Crystal	Symmetry	Method	Calculated band gap [eV]
SrBaS2	P63/mmc	HSE06	3.10